- C11H18O3 [#4]: r²SCAN+rVV10 shifted to the HSE06 gap direct-transition absorption onset at α = 1 × 10⁴ cm⁻¹ 6.02 eV, calculated absorption edge offset above Eg 0.30 eV, direct-transition absorption onset at α = 10 × 10⁴ cm⁻¹ 6.69 eV, direct optical absorption coefficient α at λ = 589 nm 0.00 per μm, ideal solar cell efficiency for a 0.5 μm thick absorber with direct absorption only 0.0 %
- Bi4O3(BO3)2 [#14]: r²SCAN shifted to the HSE06 gap direct-transition absorption onset at α = 1 × 10⁴ cm⁻¹ 4.27 eV, calculated absorption edge offset above Eg 0.27 eV, direct-transition absorption onset at α = 10 × 10⁴ cm⁻¹ 4.73 eV, direct optical absorption coefficient α at λ = 589 nm 0.00 per μm, ideal solar cell efficiency for a 0.5 μm thick absorber with direct absorption only 0.0 %